Ag4Al5 [C2/m] / r²SCAN / shortest Ag–Al distance: 2.73 Å / shortest Al–Al distance: 2.81 Å